DFT results

With r2SCAN, we obtain for Na$_{10}$SrSn$_{12}$ [No. 217] a mean on site force constant (Na) of 20 N/m, a mean on site force constant (Sr) of 89 N/m and a mean on site force constant (Sn) of 76 N/m.
Calculations on (O$_{2}$)SnF$_{5}$ [No. 5] with r2SCAN+rVV10 yield a mean on site force constant (Sn) of 530 N/m, a mean on site force constant (O) of 542 N/m and a mean on site force constant (F) of 130 N/m.
Calculations on Hf$_{2}$SnC MAX phase [No. 194] with r2SCAN yield a mean on site force constant (Hf) of 237 N/m, a mean on site force constant (Sn) of 110 N/m and a mean on site force constant (C) of 226 N/m.
Calculations on antifluorite K$_{2}$Se with r2SCAN+rVV10 yield a mean on site force constant (K) of 31 N/m and a mean on site force constant (Se) of 48 N/m.
With r2SCAN, we obtain for Sr$_{4}$AlTaO$_{8}$ [No. 65] a mean on site force constant (Sr) of 124 N/m, a mean on site force constant (Al) of 281 N/m, a mean on site force constant (Ta) of 567 N/m and a mean on site force constant (O) of 189 N/m.
With r2SCAN+rVV10, we obtain for Sr$_{5}$As$_{2}$OSe [No. 36] a mean on site force constant (Sr) of 84 N/m, a mean on site force constant (As) of 68 N/m, a mean on site force constant (O) of 109 N/m and a mean on site force constant (Se) of 83 N/m.
With r2SCAN, we obtain for ZnPtIrO6 [P-31c] a mean on site force constant (Zn) of 79 N/m, a mean on site force constant (Pt) of 649 N/m, a mean on site force constant (Ir) of 673 N/m and a mean on site force constant (O) of 236 N/m.
Calculations on RbUO$_{3}$Cl [No. 11] with r2SCAN yield a mean on site force constant (Rb) of 31 N/m, a mean on site force constant (U) of 687 N/m, a mean on site force constant (O) of 207 N/m and a mean on site force constant (Cl) of 46 N/m.